Simulation summary

Cs2PbGe2Te4 [C2/m]
functional: SevenNet-l3i5 (machine-learned potential)
volume of the conventional unit cell: 694.1 Å³
number of formula units Z: 2

Ga3AlBAs5 [Imm2]
functional: DFT-r2SCAN
volume of the conventional unit cell: 417.6 Å³
number of formula units Z: 2

YZn2Ga2 [I4/mmm]
functional: vdW-DF3-opt2
volume of the conventional unit cell (10 atoms): 178.3 Å³
volume per atom: 17.83 Å³

TiIrP [Pnma]
functional: DFT-r2SCAN
volume of the conventional unit cell (12 atoms): 166.1 Å³

paratellurite (tellurium dioxide)
functional: DFT-HSE06
volume of the conventional unit cell (Z = 4): 184.3 Å³

cobalt metastannate [R3c]
functional: rigid-ion Morse (force field)
remark: not the ground state
volume of the conventional unit cell (hexagonal axes, Z = 6): 337.1 Å³

K2ZnSiO4 [Pc]
functional: DFT-r2SCAN
volume of the conventional unit cell: 233.0 Å³
number of atoms in the cell: 16
volume per atom: 14.56 Å³

HfSiC2 [Pm]
functional: DFT-PBE
volume of the conventional unit cell (Z = 5): 248.8 Å³

TiCu3P2 [Pmn21]
functional: r²SCAN+rVV10
volume of the conventional unit cell: 158.2 Å³
number of formula units Z: 2
volume per atom: 13.18 Å³

TiNbRe2 [C2/m]
functional: DFT-PBEsol
volume of the conventional unit cell: 122.2 Å³
number of atoms in the cell: 8
volume per atom: 15.28 Å³

In6N3PAs2 [P31m]
functional: PET-OMAD-S (machine-learned potential)
volume of the conventional unit cell (Z = 1): 251.5 Å³

Y2FeAl3 [P63/mmc]
functional: DFT-r2SCAN
volume of the conventional unit cell: 233.2 Å³
number of formula units Z: 2